Simulation summary

According to r²SCAN, Ga$_4$Pd$_2$Hf$_3$ (C2/m, monoclinic) has an energy above the hull (EAH) of 44 meV atom⁻¹, an atomisation energy per atom of 4.92 eV atom⁻¹, a density of states at the Fermi level of 0.63 per eV per atom, a bare Sommerfeld coefficient of 13.41 mJ/(mol K²), a mass density of 11.16 g/cm3 and an E$_{form}$ (SOC) of -0.627 eV atom⁻¹.
According to PET-OMAD-S (machine-learned potential), B$_2$CTe (I$\bar{4}$2d, tetragonal) has a third-law entropy at 298.15 K of 52.32 J/(mol K).
According to r²SCAN, Ni2RhCu (Pmmm) has an energy above the hull (EAH) of 49 meV atom⁻¹, an atomisation energy per atom of 4.61 eV atom⁻¹, a density of states at the Fermi level of 0.99 per eV per atom, a bare Sommerfeld coefficient of 9.32 mJ/(mol K²) and a mass density of 10.05 g/cm3.
According to r²SCAN, AgNpZrS4 (Imma) has an energy above the hull (EAH) of 21 meV atom⁻¹, an atomisation energy per atom of 5.11 eV atom⁻¹, a density of states at the Fermi level of 0.14 per eV per atom, a bare Sommerfeld coefficient of 2.24 mJ/(mol K²), a mass density of 5.51 g/cm3 and an E$_{form}$ (SOC) of -1.552 eV atom⁻¹.
According to r²SCAN, Ni8PtB2 (C2/m) has an energy above the hull (EAH) of 98 meV atom⁻¹, an atomisation energy per atom of 5.13 eV atom⁻¹, a density of states at the Fermi level of 0.79 per eV per atom, a bare Sommerfeld coefficient of 20.6 mJ/(mol K²), a mass density of 10.11 g/cm3 and an E$_{form}$ (SOC) of -0.108 eV atom⁻¹.
According to r²SCAN, Cu$_2$Pt$_5$ (C2/c, monoclinic) has an energy above the hull (EAH) of 78 meV atom⁻¹, an atomisation energy per atom of 5.24 eV atom⁻¹, a density of states at the Fermi level of 0.91 per eV per atom, a bare Sommerfeld coefficient of 15.05 mJ/(mol K²), a mass density of 18.18 g/cm3 and an E$_{form}$ (SOC) of -0.063 eV atom⁻¹.
At the r²SCAN level, In$_2$Sr$_2$Ba (P4/mbm, tetragonal) shows an energy above the hull (EAH) of 63 meV atom⁻¹, an atomisation energy per atom of 2.51 eV atom⁻¹, a density of states at the Fermi level of 0.73 per eV per atom, a bare Sommerfeld coefficient of 8.60 mJ/(mol K²) and a mass density of 4.50 g/cm3.
According to r²SCAN, Fe$_4$HfAs$_2$ (P4$_2$/mnm, tetragonal) has an energy above the hull (EAH) of 91 meV atom⁻¹, an atomisation energy per atom of 4.67 eV atom⁻¹, a density of states at the Fermi level of 0.59 per eV per atom, a bare Sommerfeld coefficient of 9.66 mJ/(mol K²), a mass density of 9.42 g/cm3 and an E$_{form}$ (SOC) of -0.277 eV atom⁻¹.